Cs2OsCl6 (I4/mmm) by r²SCAN+rVV10 shifted to the HSE06 gap → ordinary-ray index of refraction at a wavelength of 589 nm 1.94, refractive index along the c axis at 589 nm 1.87